First-principles data

compound & space group & method & remark & result \\
\hline
AlMgP2Rb & #13 & r2SCAN & - & magnetic moment 0.00 μB per formula unit \\
La3Lu & #221 & r2SCAN & - & net magnetic moment 0.00 μB/formula unit \\
BePt2 & #225 & PBE & - & total spin moment 0.00 μB per formula unit \\
Te3TlY2 & #164 & r2SCAN & - & net magnetisation per formula unit 0.00 μB \\
Sb4TeS2 & R-3m & r2SCAN+rVV10 & - & total magnetic moment 0.00 μB/formula unit \\
Sr3Ga2O6 & R-3c & r2SCAN+U & - & magnetic moment 0.00 μB/formula unit \\
BiMgNa & #62 & HSE06+D3 & - & total spin moment 0.00 μB/formula unit \\
Mg5NdPt3 & #38 & PBEsol & 4f moments left out & total magnetic moment per formula unit 0.00 μB \\
B14Ta6Zr & #175 & r2SCAN & - & net magnetic moment 0.00 μB per formula unit \\
Cs2Se4SnZn & #121 & r2SCAN & - & total spin moment 0.00 μB per formula unit \\
Ga4Ir2Mn & #12 & HISS & another spin order may be lower & total magnetic moment 3.56 μB/formula unit \\
Bi2BrCl3O2 & #8 & r2SCAN & - & total magnetic moment 0.00 μB per formula unit \\
Fe3O5 & #14 & r2SCAN+U & - & net magnetic moment 0.00 μB/formula unit \\
BaAlSi & P63/mmc & r2SCAN & - & net magnetic moment 0.00 μB per formula unit \\
AlLi4O6Ru & #5 & r2SCAN & - & magnetic moment 0.00 μB/formula unit \\
B4NbV2 & #71 & r2SCAN & - & magnetic moment 0.00 μB/formula unit \\
TiTaReIn & P4/nmm & r2SCAN & - & net moment 0.00 μB/formula unit \\
LaP2Pt6Sr & #99 & r2SCAN & - & magnetic moment 0.00 μB/formula unit \\
Hf6FeTe2 & P-62m & r2SCAN & - & total magnetic moment 0.60 μB per formula unit \\
AgI2 & #166 & r2SCAN+rVV10 & - & magnetic moment 0.00 μB per formula unit \\
BaC2F2O6Pb2 & #166 & r2SCAN+rVV10 & - & total spin moment per formula unit 0.00 μB \\
NaNdO2 & #141 & r2SCAN & other calculations of this phase find no net moment & magnetic moment 3.0 μB per formula unit \\
CrHg5Ni2O8 & #123 & LDA & doubtful: the run may have ended in a false, metastable or unconverged electronic or spin state & total magnetic moment 0.00 μB per formula unit \\
Al7Ti6 & #166 & r2SCAN & the magnetic order is undecided & total magnetic moment 0.00 μB per formula unit \\
BiRbS2 & #166 & HSE06+D3 & - & total spin moment 0.00 μB per formula unit \\
AgBiCa & #58 & r2SCAN & - & magnetic moment per formula unit 0.00 μB \\
Cr3Ga & #223 & PBEsol & - & total spin moment 0.00 μB/formula unit \\
SrB2O3F2 & P321 & HSE06 & - & net magnetisation per formula unit 0.00 μB \\
Ca4NiO5 & R-3m & r2SCAN+U & the magnetic order is undecided & net magnetic moment 2.0 μB/formula unit \\
Al3CoSc3Si2 & #189 & PBE & - & magnetic moment 0.00 μB/formula unit \\
ClO4Sb2Y & #123 & r2SCAN & - & net magnetic moment 0.00 μB/formula unit \\
Rb2NaMnCl6 & I4/m & r2SCAN+U & - & total magnetic moment 4.0 μB/formula unit \\